Formula	Symmetry	Theory	Remark	Result
Ba1 Ir1 Pd1 Si2	I-4m2	SCAN+rVV10	-	volume of the conventional unit cell 206.4 Å³; number of atoms in the cell 10; volume per atom 20.64 Å³
C7 Re2 W5	C2	r2SCAN meta-GGA	-	volume of the conventional unit cell (Z = 2) 287.3 Å³; volume per atom 10.26 Å³
Zn5S4Se	R3m	r2SCAN meta-GGA	-	volume of the conventional unit cell (hexagonal axes) 605.3 Å³; number of formula units Z 3
Ce1 Cu4 Hg1	F-43m	r2SCAN meta-GGA	-	volume of the conventional unit cell (24 atoms) 376.3 Å³; volume per atom 15.68 Å³
S1 Sb4 Sc5	R-3m	r2SCAN+rVV10	-	volume of the conventional unit cell (hexagonal axes, Z = 3) 705.9 Å³; volume per atom 23.53 Å³
Bi2 W1	I4/mcm	SevenNet-l3i5 (machine-learned potential)	doubtful: it relaxed to a cell whose proportions differ from the given one's by over 8%	volume of the conventional unit cell 299.1 Å³; number of formula units Z 4
NaCl-type SnSe	-	DFT-LDA	-	volume of the conventional unit cell 204.6 Å³; number of atoms in the cell 8
Hf1 S6 Zr2	P-31m	rev-vdW-DF2	-	volume of the conventional unit cell 200.2 Å³; number of formula units Z 1
YInN2	P4/mmm	r2SCAN meta-GGA	-	volume of the conventional unit cell 55.03 Å³; number of atoms in the cell 4; volume per atom 13.76 Å³
Cl6 I1 Tl1	R-3m	SevenNet-l3i5 (machine-learned potential)	-	volume of the conventional unit cell (hexagonal axes, 24 atoms) 809.3 Å³
Br2 Cl1 K1	C2/m	r2SCAN+rVV10	-	volume of the conventional unit cell (Z = 4) 541.9 Å³; volume per atom 33.87 Å³
Ni2Sn3	P-3m1	SG4	doubtful: it relaxed to a cell whose proportions differ from the given one's by over 8%	volume of the conventional unit cell (5 atoms) 91.74 Å³
Cr11 Fe1 Si24	C222	r2SCAN meta-GGA	-	volume of the conventional unit cell (Z = 2) 834.5 Å³
N5 Ti3 V2	Immm	PET-MAD-S 1.6 (machine-learned potential)	-	volume of the conventional unit cell (Z = 2) 183.4 Å³
N5 O1 Ti6	C2/m	r2SCAN meta-GGA	-	volume of the conventional unit cell 229.2 Å³; number of formula units Z 2; volume per atom 9.550 Å³
Al4N3Sb	P3m1	PBE+D3(BJ)	doubtful: the cell may not be fully relaxed	volume of the conventional unit cell 321.8 Å³; number of atoms in the cell 16; volume per atom 20.11 Å³
rhombohedral perovskite BiAlO₃	-	DFT (PBEsol)	-	volume of the conventional unit cell (hexagonal axes) 330.0 Å³; number of atoms in the cell 30
C3 Ge2 Si3	Pm	DFT-LDA	-	volume of the conventional unit cell (8 atoms) 100.7 Å³
Br5 Fe2 O3 Rb5	R-3m	r2SCAN+rVV10	-	volume of the conventional unit cell (hexagonal axes) 1361 Å³; number of formula units Z 3
Cd1 Po1	F-43m	r2SCAN meta-GGA	-	volume of the conventional unit cell 307.8 Å³; number of atoms in the cell 8
Li2MgPt2Al3	P-4m2	r2SCAN meta-GGA	-	volume of the conventional unit cell 115.0 Å³; number of formula units Z 1
Hf1 O6 Sc2 Sr1	P4/mmm	MACE-MPA-0 (machine-learned potential)	-	volume of the conventional unit cell 129.3 Å³; number of atoms in the cell 10
Th3P4-type Nd₃Se₄	-	r2SCAN+rVV10	-	volume of the conventional unit cell (Z = 4) 703.1 Å³
As1 Bi3 Se3 Te3	P3m1	r2SCAN+D4	-	volume of the conventional unit cell 310.5 Å³; number of atoms in the cell 10; volume per atom 31.05 Å³